r²SCAN predicts that Fe3Ni4Rh (Pmma) has a ΔE_hull of 62 meV per atom, a cohesive energy of the solid of 4.85 eV atom⁻¹, a N(EF) of 0.66 per eV per atom, a γ_band of 12.56 mJ/(mol K²) and a mass density of 9.09 g cm⁻³. r²SCAN gives NiIrZn2 (Fm-3m) a ΔE_hull of 11 meV per atom, a cohesive energy of the solid of 3.92 eV atom⁻¹, a N(EF) of 0.37 per eV per atom, a γ_band of 3.52 mJ/(mol K²), a mass density of 12.5 g cm⁻³ and a formation energy per atom including spin-orbit coupling of -0.236 eV atom⁻¹. r2SCAN+U gives RaFe2CmO5 (P4/mmm) a ΔE_hull of 22 meV per atom, a N(EF) of 0.06 per eV per atom, a γ_band of 0.18 ×10⁻⁴ k_B/K per atom, a mass density of 9.00 g cm⁻³, a total magnetization of 0.00 μB per formula unit and a formation energy per atom including spin-orbit coupling of -2.450 eV atom⁻¹. r²SCAN predicts that ZnIn2Ga3 (Cm) has a ΔE_hull of 63 meV per atom, a cohesive energy of the solid of 2.41 eV atom⁻¹, a N(EF) of 0.31 per eV per atom, a γ_band of 4.38 mJ/(mol K²) and a mass density of 6.84 g cm⁻³. r²SCAN gives Zr2Ni3Ga5 (Cmc21) a ΔE_hull of 19 meV per atom, a cohesive energy of the solid of 4.53 eV atom⁻¹, a N(EF) of 0.36 per eV per atom, a γ_band of 8.6 mJ/(mol K²) and a mass density of 7.86 g cm⁻³. r²SCAN gives FeCo4Ni4 (I4/mmm) a ΔE_hull of 51 meV per atom, a cohesive energy of the solid of 4.70 eV atom⁻¹, a N(EF) of 0.96 per eV per atom, a γ_band of 20.34 mJ/(mol K²) and a mass density of 9.05 g cm⁻³. r²SCAN predicts that NbMoRhIr (Pmmm) has a ΔE_hull of 52 meV per atom, a cohesive energy of the solid of 6.56 eV atom⁻¹, a N(EF) of 0.74 per eV per atom, a γ_band of 6.96 mJ/(mol K²), a mass density of 13.27 g cm⁻³ and a formation energy per atom including spin-orbit coupling of -0.405 eV atom⁻¹. r²SCAN predicts that MgCo2Sn4 (R-3m) has a ΔE_hull of 72 meV per atom, a cohesive energy of the solid of 3.44 eV atom⁻¹, a N(EF) of 0.49 per eV per atom, a γ_band of 8.12 mJ/(mol K²), a mass density of 7.25 g cm⁻³ and a formation energy per atom including spin-orbit coupling of 0.017 eV atom⁻¹. r²SCAN gives Mg4Pd2PtAu (R-3m) a ΔE_hull of 9 meV per atom, a cohesive energy of the solid of 3.76 eV atom⁻¹, a N(EF) of 0.31 per eV per atom, a γ_band of 5.84 mJ/(mol K²), a mass density of 9.07 g cm⁻³ and a formation energy per atom including spin-orbit coupling of -0.728 eV atom⁻¹. r²SCAN predicts that ZrTiBi (P4/nmm) has a ΔE_hull of 10 meV per atom, a cohesive energy of the solid of 4.58 eV atom⁻¹, a N(EF) of 0.65 per eV per atom, a γ_band of 4.62 mJ/(mol K²), a mass density of 8.85 g cm⁻³ and a formation energy per atom including spin-orbit coupling of -0.328 eV atom⁻¹. r²SCAN predicts that ScRhGaAl4 (P4/mmm) has a ΔE_hull of 0.0 meV per atom, a cohesive energy of the solid of 4.49 eV atom⁻¹, a N(EF) of 0.28 per eV per atom, a γ_band of 4.62 mJ/(mol K²) and a mass density of 4.61 g cm⁻³. r²SCAN predicts that Pt2CuAl (I4/mmm) has a ΔE_hull of 0.0 meV per atom, a cohesive energy of the solid of 5.47 eV atom⁻¹, a N(EF) of 0.23 per eV per atom, a γ_band of 2.16 mJ/(mol K²), a mass density of 14.5 g cm⁻³ and a formation energy per atom including spin-orbit coupling of -0.729 eV atom⁻¹. r²SCAN gives Y2FeRh5B2 (P4/mbm) a ΔE_hull of 33 meV per atom, a cohesive energy of the solid of 5.96 eV atom⁻¹, a N(EF) of 0.37 per eV per atom, a γ_band of 8.8 mJ/(mol K²) and a mass density of 9.06 g cm⁻³. r²SCAN predicts that Ir7Zn5B3 (Pmma) has a ΔE_hull of 0.0 meV per atom, a cohesive energy of the solid of 5.37 eV atom⁻¹, a N(EF) of 0.26 per eV per atom, a γ_band of 9.3 mJ/(mol K²), a mass density of 15.17 g cm⁻³ and a formation energy per atom including spin-orbit coupling of -0.297 eV atom⁻¹. r²SCAN predicts that Fe2CoIr9 (P4/mmm) has a ΔE_hull of 43 meV per atom, a cohesive energy of the solid of 6.56 eV atom⁻¹, a N(EF) of 0.80 per eV per atom, a γ_band of 22.6 mJ/(mol K²), a mass density of 19.19 g cm⁻³ and a formation energy per atom including spin-orbit coupling of -0.050 eV atom⁻¹. r²SCAN gives Sc8Te (I4/mmm) a ΔE_hull of 135 meV per atom, a cohesive energy of the solid of 4.01 eV atom⁻¹, a N(EF) of 0.90 per eV per atom, a γ_band of 18.99 mJ/(mol K²), a mass density of 3.74 g cm⁻³ and a formation energy per atom including spin-orbit coupling of -0.173 eV atom⁻¹. r²SCAN predicts that Cu8Se5S (F-43m) has a ΔE_hull of 83 meV per atom, a cohesive energy of the solid of 3.47 eV atom⁻¹, a N(EF) of 0.21 per eV per atom, a γ_band of 7.0 mJ/(mol K²) and a mass density of 6.06 g cm⁻³. r²SCAN predicts that SrAu5 (P6/mmm) has a ΔE_hull of 0.0 meV per atom, a cohesive energy of the solid of 3.64 eV atom⁻¹, a N(EF) of 0.34 per eV per atom, a γ_band of 4.74 mJ/(mol K²), a mass density of 13.92 g cm⁻³ and a formation energy per atom including spin-orbit coupling of -0.490 eV atom⁻¹. r²SCAN predicts that Sr2Mg12Pt7 (P-6) has a ΔE_hull of 0.0 meV per atom, a cohesive energy of the solid of 3.80 eV atom⁻¹, a N(EF) of 0.33 per eV per atom, a γ_band of 16.6 mJ/(mol K²), a mass density of 7.24 g cm⁻³ and a formation energy per atom including spin-orbit coupling of -0.725 eV atom⁻¹. r²SCAN predicts that Cr2Al3 (P4132) has a ΔE_hull of 91 meV per atom, a cohesive energy of the solid of 3.68 eV atom⁻¹, a N(EF) of 0.33 per eV per atom, a γ_band of 3.85 mJ/(mol K²) and a mass density of 4.23 g cm⁻³. r²SCAN gives Hf3Zn2Al4 (C2/m) a ΔE_hull of 54 meV per atom, a cohesive energy of the solid of 4.47 eV atom⁻¹, a N(EF) of 0.26 per eV per atom, a γ_band of 5.49 mJ/(mol K²), a mass density of 8.38 g cm⁻³ and a formation energy per atom including spin-orbit coupling of -0.425 eV atom⁻¹. r²SCAN gives MnFeIrGa (F-43m) a ΔE_hull of 55 meV per atom, a cohesive energy of the solid of 4.76 eV atom⁻¹, a N(EF) of 0.90 per eV per atom, a γ_band of 8.44 mJ/(mol K²), a mass density of 11.44 g cm⁻³ and a formation energy per atom including spin-orbit coupling of -0.296 eV atom⁻¹. r²SCAN predicts that Sc4SnGeC (Cmcm) has a ΔE_hull of 40 meV per atom, a cohesive energy of the solid of 5.27 eV atom⁻¹, a N(EF) of 0.07 per eV per atom, a γ_band of 1.19 mJ/(mol K²), a mass density of 4.53 g cm⁻³ and a formation energy per atom including spin-orbit coupling of -0.857 eV atom⁻¹. r²SCAN predicts that SrCr2P2 (I4/mmm) has a ΔE_hull of 0.0 meV per atom, a cohesive energy of the solid of 3.92 eV atom⁻¹, a N(EF) of 0.45 per eV per atom, a γ_band of 5.35 mJ/(mol K²) and a mass density of 4.46 g cm⁻³. r²SCAN predicts that SrLaIn (Pnma) has a ΔE_hull of 0.0 meV per atom, a cohesive energy of the solid of 3.21 eV atom⁻¹, a N(EF) of 0.10 per eV per atom, a γ_band of 0.66 mJ/(mol K²) and a mass density of 5.40 g cm⁻³. r²SCAN predicts that BaNi12P6 (R-3m) has a ΔE_hull of 93 meV per atom, a cohesive energy of the solid of 4.68 eV atom⁻¹, a N(EF) of 0.65 per eV per atom, a γ_band of 28.9 mJ/(mol K²) and a mass density of 6.91 g cm⁻³. r²SCAN predicts that CoPt4 (R-3m) has a ΔE_hull of 54 meV per atom, a cohesive energy of the solid of 5.55 eV atom⁻¹, a N(EF) of 1.14 per eV per atom, a γ_band of 13.50 mJ/(mol K²), a mass density of 19.09 g cm⁻³ and a formation energy per atom including spin-orbit coupling of -0.047 eV atom⁻¹. r2SCAN+rVV10 gives CrTeS (P3m1) a ΔE_hull of 114 meV per atom, a cohesive energy of the solid of 3.71 eV atom⁻¹, a N(EF) of 0.36 per eV per atom, a γ_band of 2.55 mJ/(mol K²), a mass density of 5.32 g cm⁻³ and a formation energy per atom including spin-orbit coupling of -0.602 eV atom⁻¹. r²SCAN predicts that Y3AsSe2 (P-3m1) has a ΔE_hull of 14 meV per atom, a cohesive energy of the solid of 5.37 eV atom⁻¹, a N(EF) of 0.40 per eV per atom, a γ_band of 5.70 mJ/(mol K²) and a mass density of 5.71 g cm⁻³. r²SCAN gives CaRu2B2 (I4/mmm) a ΔE_hull of 0.0 meV per atom, a cohesive energy of the solid of 5.83 eV atom⁻¹, a N(EF) of 0.36 per eV per atom, a γ_band of 4.25 mJ/(mol K²) and a mass density of 5.65 g cm⁻³. r²SCAN predicts that Fe4RhPt (F-43m) has a ΔE_hull of 135 meV per atom, a cohesive energy of the solid of 5.05 eV atom⁻¹, a N(EF) of 0.48 per eV per atom, a γ_band of 6.72 mJ/(mol K²), a mass density of 11.27 g cm⁻³ and a formation energy per atom including spin-orbit coupling of -0.084 eV atom⁻¹. r2SCAN+rVV10 predicts that AgZr4Se8 (R-3m) has a ΔE_hull of 65 meV per atom, a cohesive energy of the solid of 5.13 eV atom⁻¹, a N(EF) of 0.38 per eV per atom, a γ_band of 11.7 mJ/(mol K²) and a mass density of 5.56 g cm⁻³.